DFT results

- Cu5AlO3S (P-3m1, #164): r2SCAN+rVV10 unit-cell volume 1010 Å³, number of formula units Z 8
- K2NiF4-type Sr2HfO4: SevenNet-0 (machine-learned potential) volume of the conventional unit cell (Z = 2) 217.7 Å³, volume per atom 15.55 Å³
- ScAuTe2 (R-3m): SCAN unit cell volume (hexagonal axes) 388.1 Å³, number of formula units Z 3
- Sc4SeS3 (Cmmm): PET-OMAD-S (machine-learned potential) volume of the conventional unit cell 283.0 Å³, number of formula units Z 2
- ThTa2O7 (C2/m): r²SCAN volume of the unit cell 500.4 Å³, number of atoms in the cell 40
- MoNbN2 (P-6m2, #187): GGA-PBEsol volume of the unit cell (4 atoms) 40.92 Å³
- YP (F-43m): PET-MAD-S 1.6 (machine-learned potential) cell volume (8 atoms) 248.6 Å³, volume per atom 31.07 Å³
- MgNiSn2 (Cmmm, #65): GGA-PBEsol unit cell volume 166.6 Å³, number of atoms in the cell 8
- GaVC2 (P6_3mc, #186): GGA-PBEsol (remark: doubtful) unit cell volume (8 atoms) 95.31 Å³
- orthorhombic Ag2SO4 (Fddd, #70): r²SCAN conventional cell volume (56 atoms) 766.2 Å³, volume per atom 13.68 Å³
- Cs7GdO4S (R3, #146): GGA-PBE volume of the conventional unit cell (hexagonal axes) 1463 Å³, number of formula units Z 3
- V5GeSi2 (I4/mcm): r²SCAN cell volume V (32 atoms) 423.7 Å³
- InSbTe3 (Cm, #8): rev-vdW-DF2 volume of the conventional unit cell 323.0 Å³, number of formula units Z 2
- ScCu2 (P6/mmm): MACE-MPA-0 (machine-learned potential) unit cell volume 47.86 Å³, number of atoms in the cell 3
- TiNbGa2 (P4/mmm, #123): GGA-PBEsol volume of the unit cell (4 atoms) 61.99 Å³, volume per atom 15.50 Å³
- GaAsO4 (P2_1/c, #14): r²SCAN unit-cell volume (12 atoms) 113.9 Å³